Simulation summary

At the r²SCAN with the coupling to phonons level, SrNi₃Ga₂ [P6/mmm] shows an electronic heat capacity coefficient calculated with r2SCAN, after any correction for spin-orbit interaction of 4.14 mJ/(mol K²).

According to Eliashberg theory (on r²SCAN's linear response, with PBEsol's spin-orbit correction), Ba₇Pt₅ [C2/m] has an electronic heat capacity coefficient calculated with r2SCAN, after any correction for spin-orbit interaction of 16.49 mJ/(mol K²), an anisotropic Eliashberg T_c (r2SCAN, with any spin-orbit correction) of 0.0 K, a r2SCAN electron-phonon coupling constant λ including any spin-orbit correction of 0.27, a T_c (iso. Eliashberg, r2SCAN, incl. any SOC correction) of 0.0 K, an electron–phonon coupling constant times mean square phonon energy of 12.3 meV² and an Allen-Dynes logarithmic average frequency ω_ln (r2SCAN, any SOC correction included) of 4.9 meV.

According to r²SCAN with the coupling to phonons, Sc₂ZrN₃ [Immm] has an electronic heat capacity coefficient calculated with r2SCAN, after any correction for spin-orbit interaction of 3.62 mJ/(mol K²).

At the Eliashberg theory (on r²SCAN's linear response, with PBEsol's spin-orbit correction) level, Sc₃Bi₂Te [C2/m] shows an electronic heat capacity coefficient calculated with r2SCAN, after any correction for spin-orbit interaction of 7.38 mJ/(mol K²), an anisotropic Eliashberg T_c (r2SCAN, with any spin-orbit correction) of 0.0 K, a r2SCAN electron-phonon coupling constant λ including any spin-orbit correction of 0.23, a T_c (iso. Eliashberg, r2SCAN, incl. any SOC correction) of 0.0 K, an electron–phonon coupling constant times mean square phonon energy of 76.3 meV² and an Allen-Dynes logarithmic average frequency ω_ln (r2SCAN, any SOC correction included) of 15.5 meV.

At the Eliashberg theory (on r²SCAN's linear response, with PBEsol's spin-orbit correction) level, Y3Ru2Hg [P4/mmm] shows an electronic heat capacity coefficient calculated with r2SCAN, after any correction for spin-orbit interaction of 11.19 mJ/(mol K²), an anisotropic Eliashberg T_c (r2SCAN, with any spin-orbit correction) of 0.2 K, an electron-phonon coupling constant λ of 0.36, a superconducting T_c within the isotropic approximation to Eliashberg theory of 0.0 K, a λ × mean-squared phonon energy from r2SCAN (SOC correction included, if any) of 56 meV² and an Allen-Dynes logarithmic average frequency ω_ln (r2SCAN, any SOC correction included) of 9.7 meV.